r2SCAN meta-GGA gives Na$_4$NiOF$_4$ in P4/nmm, no. 129 a cell volume V (20 atoms) of 225.0 Å³.
r2SCAN meta-GGA predicts that PtSiS in Pbca, no. 61 has a cell volume of 398.9 Å³, a number of atoms in the cell of 24 and a volume per atom of 16.62 Å³.
r2SCAN meta-GGA predicts that Sc2Ga2AlAs5 in I-4m2 has a unit cell volume (Z = 2) of 500.6 Å³ and a volume per atom of 25.03 Å³.
r²SCAN+U gives Ni$_2$ZrO$_4$ in Fd$\bar{3}$m, no. 227 a unit cell volume (56 atoms) of 635.0 Å³ and a volume per atom of 11.34 Å³.